Simulation summary

Crystal  Symmetry  Theory  Calculated absorption threshold measured from the band-gap energy [eV]  Direct absorption edge (α = 10 μm⁻¹) [eV]  Direct absorption coefficient at 589 nm [per μm]  η_max of an ideal 0.5 μm thick solar cell (direct transitions only) [%]
triclinic TlPuGeS4  P-1, No. 2  r2SCAN+rVV10 shifted to the HSE06 gap  0.03  4.23  0.00  11.0